Ti6CrBi2 (P-62m) | DFT-r2SCAN | largest spin moment within a sphere: 1.83 μB